Simulation summary

r2SCAN meta-GGA run on W5Mo [P4/mmm, No. 123] finished: minimum optical phonon frequency ω_min at the Γ point (imaginary modes negative) = 95.53 cm^-1
r2SCAN+rVV10 run on Cs2CuPS4 [Fddd, No. 70] finished: mean atoms-in-molecules (AIM) basin volume for Cs = 38.0 Å³, mean atoms-in-molecules (AIM) basin volume for Cu = 14.8 Å³, mean atoms-in-molecules (AIM) basin volume for P = 10.2 Å³, mean atoms-in-molecules (AIM) basin volume for S = 31.7 Å³